DFT results

MnK₂Te₂ in Ibam, #72
functional: r²SCAN+rVV10
first-neighbor distance r(Mn–Te): 2.73 Å
first-neighbor distance r(K–Te): 3.50 Å

In₃Au₇ in P3̄c1, #165
functional: r²SCAN
shortest Au–Au distance: 2.79 Å
first-neighbor distance r(Au–In): 2.83 Å

Cu2Sb-type AlMnGe
functional: r²SCAN
first-neighbor distance r(Al–Ge): 2.50 Å
first-neighbor distance r(Mn–Ge): 2.56 Å

Ba2S in P42/mnm
functional: r²SCAN+rVV10
first-neighbor distance r(Ba–S): 3.13 Å

NbZrB₄ in Immm, #71
functional: r²SCAN
shortest B–B distance: 1.80 Å
first-neighbor distance r(Nb–B): 2.49 Å
first-neighbor distance r(Zr–B): 2.49 Å

β-Y₂NCl₃ in C2/m, #12
functional: r²SCAN
first-neighbor distance r(Y–N): 2.23 Å
first-neighbor distance r(Y–Cl): 2.74 Å

Al₇Ni₅Ca in Imm2, #44
functional: r²SCAN
first-neighbor distance r(Ni–Al): 2.42 Å
first-neighbor distance r(Ca–Al): 2.83 Å

Cu₂Mg₃Ca₄ in C2/m, #12
functional: r²SCAN
shortest Cu–Cu distance: 2.46 Å
first-neighbor distance r(Mg–Cu): 2.68 Å
first-neighbor distance r(Ca–Cu): 2.96 Å
first-neighbor distance r(Ca–Mg): 3.36 Å